First-principles data

As2Li2Pt2Y [R-3m] by r²SCAN -> unit cell volume (hexagonal axes, Z = 3) 378.4 Å³
LaPt2B [P6222] by r²SCAN -> unit cell volume 213.0 Å³, number of formula units Z 3
AlCuHfNi [P-3m1] by r²SCAN -> unit cell volume (8 atoms) 116.7 Å³
Fe8MnNi3 [Pmmm] by SevenNet-0 (machine-learned potential) -> unit cell volume (12 atoms) 139.5 Å³, volume per atom 11.63 Å³
Ag3CsO16Re4 [C2] by r²SCAN -> unit cell volume (48 atoms) 773.8 Å³
CoCu [R-3m] by EAM (force field) -> unit cell volume (hexagonal axes, Z = 3) 68.64 Å³
rutile manganese(II) fluoride [P4_2/mnm] by optB86b-vdW -> unit cell volume (Z = 2) 78.72 Å³, volume per atom 13.12 Å³
CuI6ORu2 [P2/c] by r2SCAN+rVV10 -> unit cell volume 1169 Å³, number of formula units Z 4, volume per atom 29.22 Å³
NdRhZn [Pnma] by r²SCAN -> unit cell volume 238.1 Å³, number of atoms in the cell 12
TiZn3Zr2 [P4/mmm] by SOGGA -> unit cell volume 100.5 Å³, number of formula units Z 1, volume per atom 16.74 Å³
GeHf3Sb2Zr3 [P-62m] by r²SCAN -> unit cell volume (Z = 1) 192.5 Å³, volume per atom 21.39 Å³
UO2F2 (uranyl fluoride) [R-3m] by r²SCAN -> unit cell volume (hexagonal axes, Z = 3) 249.4 Å³
InMg4Pd3 [P4/mmm] by r²SCAN -> unit cell volume (8 atoms) 137.0 Å³
YS2 [P-1] by M06-SX -> unit cell volume 138.6 Å³, number of atoms in the cell 6
Bi2FeTa6 [P-62m] by r²SCAN -> unit cell volume (9 atoms) 168.2 Å³, volume per atom 18.69 Å³
Hf8Ta [I4/mmm] by GGA-PBEsol -> unit cell volume 378.8 Å³, number of formula units Z 2
cubic HfO2 [Fm-3m] by GGA-PBEsol -> unit cell volume (12 atoms) 128.0 Å³
Ti3CuAl2 [P4/mmm] by optPBE-vdW -> unit cell volume 93.95 Å³, number of atoms in the cell 6
PdPt2S4SeTe [P1] by r2SCAN+D3(BJ) -> unit cell volume 176.0 Å³, number of formula units Z 1, volume per atom 19.56 Å³
PtSnTi6 [Pm-3] by r²SCAN -> unit cell volume (8 atoms) 134.1 Å³
Sc2ZrIr9 [P4/mmm] by r²SCAN -> unit cell volume (12 atoms) 182.3 Å³
Ga3AlN4 [Pm] by MACE-MPA-0 (machine-learned potential) -> unit cell volume 91.53 Å³, number of atoms in the cell 8
MoN2Zr [P-6m2] by r²SCAN -> unit cell volume 51.25 Å³, number of formula units Z 1
As3Ca2Pd4 [I-4m2] by GGA-PBEsol -> unit cell volume (18 atoms) 347.2 Å³, volume per atom 19.29 Å³